Calculated properties

optB88-vdW run on Sb2Sr2CaFe2O8 (I4/mmm) (remark: another spin order may be lower) finished: magnetic moment per formula unit = 5.37 μB
HSE06 run on CrP2O7 (P21) finished: magnetic moment per formula unit = 2.0 μB
PBEsol run on tetragonal VMn2Zn (P4/mmm) (remark: doubtful; other calculations of this phase find no net moment) finished: magnetic moment per formula unit = 2.79 μB
r²SCAN run on rhombohedral ScNbFe3Ni (R3m) finished: magnetic moment per formula unit = 0.00 μB
PBEsol run on monoclinic GaVO4 (C2/m) finished: magnetic moment per formula unit = 0.00 μB
r²SCAN run on Ni4Pd11ZnSe2 (P4/mmm) (remark: the magnetic order is undecided) finished: magnetic moment per formula unit = 4.87 μB
BEEF-vdW run on TaVCo6 (Cmmm) (remark: doubtful; another spin order may be lower) finished: magnetic moment per formula unit = 4.82 μB
r²SCAN+rVV10 run on orthorhombic GeSeS (Pmmn) finished: magnetic moment per formula unit = 0.00 μB
r²SCAN run on orthorhombic YTa2N4 (Cmcm) finished: magnetic moment per formula unit = 0.00 μB
HSE06 run on Ti2SnO6 (Fddd) finished: magnetic moment per formula unit = 0.00 μB
r²SCAN+rVV10 run on rhombohedral KAg3VTe4 (R3m) finished: magnetic moment per formula unit = 1.00 μB
r²SCAN+rVV10 run on trigonal Ge2SiAs3 (P-3m1) finished: magnetic moment per formula unit = 0.00 μB